Crystal, Space group, Functional, Intrinsic electrical conductivity in the c direction divided by the relaxation time at 300 K [×10¹⁸ per Ω m s], Intrinsic electrical conductivity in the c direction divided by the relaxation time at 600 K [×10¹⁸ per Ω m s], Intrinsic electrical conductivity in the c direction divided by the relaxation time at 900 K [×10¹⁸ per Ω m s]
ZrAs₂ (zirconium diarsenide), Pnma, HSE06 + SOC, 26, 29, 33